Simulation summary

crystal; symmetry; case; method; remark; result
monoclinic HfO2; P2_1/c; Sc–Al defect pair (Sc_Hf–Al_Hf); HSE06; the host may rearrange around Al_Hf–Sc_Hf(0); total spin moment for q = 0 0 μB
AlN (aluminum nitride); -; vacancy–Ge defect pair (Vac_Al–Ge_Al); HSE06; -; "total spin moment for q = 0 2 μB; total spin moment for q = -1 1 μB; total spin moment for q = -2 0 μB"
GaAs (gallium arsenide); -; Ga vacancy defect (Vac_Ga); HSE06; v_Ga can rearrange into a lower defect; "total spin moment for q = -1 2 μB; total spin moment for q = -2 1 μB; total spin moment for q = -3 0 μB"
InP (indium phosphide); -; vacancy–Si defect pair (Vac_In–Si_In); HSE06; "Si_In–v_In can rearrange into a lower defect; another spin is within 0.1 eV"; total spin moment for q = 0 2 μB